1. α-Li3Sb: DFT-PBE CBM effective mass 0.29 m0
2. tetragonal ordered Cs0.5K0.5HF2 in #97: DFT (LDA) CBM effective mass 0.51 m0
3. B3 AlAs, +1.6% biaxial strain in the (111) plane: DFT-PBEsol CBM effective mass 0.32 m0; vs observed: unstrained AlAs (F-43m): electron mass = 0.34 m_e (300 K, density-of-states, per valley)
4. γ-CuI in #216: revPBE CBM effective mass 0.16 m0; vs observed: electron mass = 0.33 m_e (from emission band temperature shift, exciton-electron collision emission)
5. trigonal Ge2 H1 I1 in #156: r²SCAN+rVV10 CBM effective mass 0.06 m0
6. cubic B3 In1 N4 in #215: DFT-PBEsol CBM effective mass 0.93 m0
7. 1T-SnS2, -0.75% biaxial strain in the (0001) plane: DFT (LDA) CBM effective mass 0.35 m0
8. cubic As1 Co1 Ti1 in #216, on the lattice of TiCoSb: WC CBM effective mass 3.19 m0
9. half-Heusler ZrIrSb: DFT-r2SCAN CBM effective mass 0.44 m0
10. monoclinic Ba1 H7 Sr1 Y1 in #8: r²SCAN+rVV10 CBM effective mass 0.82 m0
11. MgZnTe2 in P3m1: DFT (LDA) CBM effective mass 0.11 m0
12. GeSi7C8 in R3m: DFT-r2SCAN CBM effective mass 0.51 m0